[PET-MAD-S 1.6+D3(BJ) (machine-learned potential)] orthorhombic BaSrB2F10 [Imm2]: cell volume = 359.2 Å³, number of formula units Z = 2
[DFT-r2SCAN] infinite-layer SrCuO2: cell volume (4 atoms) = 52.62 Å³
[DFT-PBEsol] orthorhombic CdHg2Se2Te [Imm2]: cell volume (Z = 2) = 365.5 Å³, volume per atom = 30.46 Å³
[SevenNet-l3i5 (machine-learned potential)] cubic YPt intermetallic [Pm-3m]: cell volume = 43.10 Å³, number of atoms in the cell = 2